Simulation summary

Crystal & Space group & Method & Result \\
\hline
HfTiMo2N2 & #6 & r2SCAN meta-GGA & unit-cell volume 76.41 Å³; number of formula units Z 1 \\
LaMn6Al6 & Imm2 & r2SCAN meta-GGA & unit cell volume (Z = 2) 424.6 Å³ \\
HgCN2 & #14 & optPBE-vdW & unit cell volume (16 atoms) 259.9 Å³; volume per atom 16.25 Å³ \\
Pd2GaAl2 & #164 & DFT (PBEsol) & volume of the unit cell (5 atoms) 79.15 Å³ \\